| compound | space group | system | theory | remark | result |
|---|---|---|---|---|---|
| V5Pt | C2/m | - | hybrid DFT (HSE06) | - | bulk modulus K 237 GPa |
| Bi2MgHfO6 | R3 | - | DFT (r2SCAN) | - | elastic stiffness C15 -0.1 GPa |
| Ba6PdSe5 | C2/m | at 600 K | r2SCAN+rVV10 | - | lattice thermal conductivity κL in the a direction 2.3 W m-1 K-1; κL along b 2.1 W m-1 K-1; lattice thermal conductivity along the c axis 2.2 W m-1 K-1 |
| Mg5Ga | Amm2 | - | DFT (r2SCAN) | - | width of the hyperbolic frequency range 0.00 eV; mean ε2 over 800–2500 nm (interband only, no Drude term) 83 |
| ordered InSb0.5P0.5 | I-42d | - | r2SCAN + SOC | The undoped crystal's own electrons and holes change the coefficient by 10 μV/K or more up to 10¹⁸ per cm³ at 600 K and up to 10¹⁹ at 900 K, and the second set's often at heavier doping and lower temperature too. Those values, of which some even have their sign reversed, hang on the gap, and on giving electrons and holes the same relaxation time. r2SCAN usually makes a gap too narrow. HSE06 gives these bands a gap of 0.69 eV | σa/τ (undoped, 300 K) 0.00032 ×10¹⁸ per Ω m s; σa/τ (undoped, 600 K) 0.049 ×10¹⁸ per Ω m s; σa/τ (undoped, 900 K) 0.32 ×10¹⁸ per Ω m s; σcc/τ at zero doping and T = 300 K 0.00039 ×10¹⁸ per Ω m s; σcc/τ at zero doping and T = 600 K 0.055 ×10¹⁸ per Ω m s; σcc/τ at zero doping and T = 900 K 0.35 ×10¹⁸ per Ω m s |
| Ti2Ge5C7 | R3m | +2.4% biaxial strain in the (0001) plane, other dimensions held | DFT (PBEsol) | - | min. optical phonon freq. at Γ (imag. as negative) 57.00 1/cm; one-third of the trace of the high-frequency dielectric tensor 11.28; long-wavelength index of refraction (isotropic average) 3.359 |
| Y2TiPt4Ge3 | P-4m2 | - | DFT (r2SCAN) | - | size of the spin moment per titanium atom with spin-orbit interaction included 0.16 μB; net spin moment μS from a spin-orbit calculation 0.49 μB per formula unit |
| NiSe6Br2 | P-1 | - | DFT-LDA | - | volume per atom 23 A^3/atom |